Simulation summary

r2SCAN meta-GGA run on MnS2, Fe substituting for Mn in a sheet, 14.3% Fe (remark: doubtful: the moment doesn't fit the electron count, so bands are partly filled on this k-mesh) finished: net magnetic moment of the simulation cell (spin only) = 19.85 Bohr magnetons, maximum atom-resolved spin moment = 3.088 Bohr magnetons
vdW-DF-cx run on YBiO3 [R3c], Br substituting for O, 8.33% Br finished: net magnetic moment of the simulation cell (spin only) = 1 Bohr magnetons, maximum atom-resolved spin moment = 0.558 Bohr magnetons
r²SCAN+D3(BJ) run on NaAlPH [P63mc], neutral Cu in an interstitial position, 72-atom host supercell (remark: doubtful) finished: net magnetic moment of the simulation cell (spin only) = 0.148 Bohr magnetons, maximum atom-resolved spin moment = 0.001 Bohr magnetons
r2SCAN meta-GGA run on zinc-blende BeS [F-43m], Sn substituting for S, 1 in 16 finished: net magnetic moment of the simulation cell (spin only) = 1.998 Bohr magnetons, maximum atom-resolved spin moment = 0.603 Bohr magnetons
HISS run on Ga3AlP2As2 [Cmm2], neutral Al on the As site, 32-atom host supercell (remark: doubtful) finished: net magnetic moment of the simulation cell (spin only) = 2 Bohr magnetons
DFT (PBEsol) run on β-Sr2SiO4 [P21/c], Ag substituting for Sr (8-fold site), 1 in 8 finished: net magnetic moment of the simulation cell (spin only) = 1 Bohr magnetons, maximum atom-resolved spin moment = 0.404 Bohr magnetons
r²SCAN+rVV10 run on rock-salt PbTe, Re replacing Pb, with 3.7% rhenium (remark: doubtful: the moment doesn't fit the electron count, so bands are partly filled on this k-mesh) finished: net magnetic moment of the simulation cell (spin only) = 1.477 Bohr magnetons, maximum atom-resolved spin moment = 1.102 Bohr magnetons
MS-PBEl run on ScIn2CrS6 [R3], neutral Cr on the Sc site, 40-atom host supercell finished: net magnetic moment of the simulation cell (spin only) = 15 Bohr magnetons, maximum atom-resolved spin moment = 3.008 Bohr magnetons
r2SCAN meta-GGA run on InGaAlAs3 [P3m1], neutral As vacancy (next to 3 Al and 1 In), 24-atom cell (remark: doubtful: the moment doesn't fit the electron count, so bands are partly filled on this k-mesh) finished: net magnetic moment of the simulation cell (spin only) = 0.789 Bohr magnetons, maximum atom-resolved spin moment = 0.049 Bohr magnetons
r2SCAN meta-GGA run on ScGeBiTe4, Br replacing Te (next to 3 Bi) in a sheet, 1-in-16 replacement finished: net magnetic moment of the simulation cell (spin only) = 1 Bohr magnetons, maximum atom-resolved spin moment = 0.100 Bohr magnetons
r²SCAN+rVV10 run on Sn3GeS3Se5 [Pm], Ta replacing Sn (next to 2 S and 4 Se), 1-in-6 replacement (remark: doubtful: the moment doesn't fit the electron count, so bands are partly filled on this k-mesh) finished: net magnetic moment of the simulation cell (spin only) = 0.502 Bohr magnetons, maximum atom-resolved spin moment = 0.141 Bohr magnetons
r2SCAN meta-GGA run on In7GaP4As4 [R3m], neutral P vacancy defect (site 1 of 4), 48-atom host supercell (remark: doubtful) finished: net magnetic moment of the simulation cell (spin only) = 0.977 Bohr magnetons
vdW-DF2 run on GdCuOSe [P4/nmm], I replacing Se, 1-in-8 replacement (remark: doubtful) finished: net magnetic moment of the simulation cell (spin only) = 55.22 Bohr magnetons, maximum atom-resolved spin moment = 6.689 Bohr magnetons
PBEsol+SOC run on ZnN6 [C2], C substituting for N (site 6 of 8), 8.33% C finished: net magnetic moment of the simulation cell (spin only) = 1 Bohr magnetons, maximum atom-resolved spin moment = 0.433 Bohr magnetons, largest magnitude of the atomic orbital moment μL = 0.001 Bohr magnetons
HSE06 hybrid DFT run on CsRbHgSn [Amm2], neutral Hg vacancy defect, 32-atom host supercell (remark: doubtful) finished: net magnetic moment of the simulation cell (spin only) = 0.000 Bohr magnetons
r2SCAN meta-GGA run on La3Y2LuO9 [P3m1], neutral Y vacancy (site 1 of 2), 30-atom cell (remark: doubtful: the moment doesn't fit the electron count, so bands are partly filled on this k-mesh) finished: net magnetic moment of the simulation cell (spin only) = 2.899 Bohr magnetons, maximum atom-resolved spin moment = 0.490 Bohr magnetons
DFT-LDA run on AgZn2AlO4 [I-42m], Pb replacing Al, 1-in-4 replacement (remark: doubtful) finished: net magnetic moment of the simulation cell (spin only) = 0.104 Bohr magnetons, maximum atom-resolved spin moment = 0.035 Bohr magnetons